Simulation summary

Formula	Symmetry	System	Functional	Isomer shift against Ir metal (Ir) [mm/s]
ZrIr<sub>4</sub>Zn<sub>2</sub>Ge	P4/mmm	Mössbauer signal from 193Ir nuclei	r2SCAN meta-GGA	-0.51
CrNi<sub>3</sub>Ir	P2<sub>1</sub>/m	Mössbauer signal from 193Ir nuclei	r2SCAN meta-GGA	1.08
CaTiIr	P4/nmm	193Ir Mössbauer spectrum	r2SCAN meta-GGA	2.86
CaLaIr<sub>2</sub>Zn	Imm2	Mössbauer signal from 193Ir nuclei	r2SCAN meta-GGA	1.51
Y3Ir2PdAl3	P-62m	193Ir Mössbauer spectrum	r2SCAN meta-GGA	1.90
Y<sub>3</sub>Ir<sub>2</sub>Ge<sub>3</sub>	Cmcm	Mössbauer signal from 193Ir nuclei	r2SCAN meta-GGA	0.48
La<sub>6</sub>IrPd<sub>2</sub>	P2<sub>1</sub>/c	Mössbauer signal from 193Ir nuclei	r2SCAN meta-GGA	3.95
Ca<sub>2</sub>IrB	R3m	Mössbauer signal from 193Ir nuclei	r2SCAN+rVV10	2.19
Ir<sub>2</sub>InB<sub>2</sub>	Fddd	Mössbauer signal from 193Ir nuclei	r2SCAN meta-GGA	0.64
MgZrIrPt	I-4m2	Mössbauer signal from 193Ir nuclei	r2SCAN meta-GGA	0.73
Mg<sub>3</sub>Ir<sub>2</sub>Ga<sub>7</sub>	C2/c	Mössbauer signal from 193Ir nuclei	r2SCAN meta-GGA	-0.08